At the HSE06 + spin-orbit coupling level, Ge3TeSe2 (P2_1/m, monoclinic) shows an undoped Seebeck coefficient along the third-best conducting direction at 300 K of -788 μV K⁻¹, an undoped Seebeck coefficient along the third-best conducting direction at 600 K of -487 μV K⁻¹ and an undoped Seebeck coefficient along the third-best conducting direction at 900 K of -416 μV K⁻¹.

According to HSE06 + spin-orbit coupling, CuSbF6 (Fm-3m) has a Seebeck coefficient at zero doping and T = 300 K of -413 μV K⁻¹, a Seebeck coefficient at zero doping and T = 600 K of -223 μV K⁻¹ and a Seebeck coefficient at zero doping and T = 900 K of -170 μV K⁻¹.

According to r2SCAN + spin-orbit coupling, rhombohedral Bi2Se3 (R-3m, rhombohedral) (remark: The undoped crystal's own electrons and holes change the coefficient by 10 μV/K or more up to 10¹⁸ per cm³ at 300 K, up to 10¹⁹ at 600 K and up to 10²⁰ at 900 K, and the second set's often at heavier doping and lower temperature too. Those values, of which some even have their sign reversed, hang on the gap, and on giving electrons and holes the same relaxation time. r2SCAN usually makes a gap too narrow. HSE06 gives these bands a gap of 0.09 eV) has a Seebeck coefficient along a at zero doping and T = 300 K of -80 μV K⁻¹ and an undoped c-axis Seebeck coefficient at 900 K of 216 μV K⁻¹.

According to HSE06 + spin-orbit coupling, Sr2CaAs2 (Ibam, orthorhombic) has a Seebeck coefficient along a at zero doping and T = 900 K of -961 μV K⁻¹, a thermopower S (undoped, b direction, 900 K) of -11 μV K⁻¹ and an undoped c-axis Seebeck coefficient at 900 K of -346 μV K⁻¹.

According to HSE06 + spin-orbit coupling, Ba5Sb2O2 (P4/mmm, tetragonal) has a Seebeck coefficient at zero doping and T = 600 K of -20 μV K⁻¹ and a Seebeck coefficient at zero doping and T = 900 K of -33 μV K⁻¹.

At the r2SCAN + spin-orbit coupling level, half-Heusler TaRhSn (remark: The undoped crystal's own electrons and holes change the coefficient by 10 μV/K or more up to 10¹⁸ per cm³ at 900 K, and the second set's often at heavier doping and lower temperature too. Those values hang on the gap, and on giving electrons and holes the same relaxation time. HSE06 gives these bands a gap of 1.45 eV) shows a Seebeck coefficient at zero doping and T = 600 K of -545 μV K⁻¹ and a Seebeck coefficient at zero doping and T = 900 K of -308 μV K⁻¹.

At the HSE06 + spin-orbit coupling level, CrB-type NbB (Cmcm) shows an undoped c-axis Seebeck coefficient at 300 K of -8 μV K⁻¹, an undoped c-axis Seebeck coefficient at 600 K of -17 μV K⁻¹ and an undoped c-axis Seebeck coefficient at 900 K of -23 μV K⁻¹.

At the r2SCAN + spin-orbit coupling level, Ga4GeSb2Se (I-42m, tetragonal) (remark: The undoped crystal's own electrons and holes change the coefficient by 10 μV/K or more up to 10¹⁹ per cm³ at 600 K and up to 10¹⁹ at 900 K, and the second set's often at heavier doping and lower temperature too. Those values, of which some even have their sign reversed, hang on the gap, and on giving electrons and holes the same relaxation time. r2SCAN usually makes a gap too narrow. HSE06 gives these bands a gap of 0.58 eV) shows a Seebeck coefficient along a at zero doping and T = 300 K of -285 μV K⁻¹, a Seebeck coefficient along a at zero doping and T = 600 K of -170 μV K⁻¹, a Seebeck coefficient along a at zero doping and T = 900 K of -124 μV K⁻¹, an undoped c-axis Seebeck coefficient at 300 K of -314 μV K⁻¹, an undoped c-axis Seebeck coefficient at 600 K of -175 μV K⁻¹ and an undoped c-axis Seebeck coefficient at 900 K of -123 μV K⁻¹.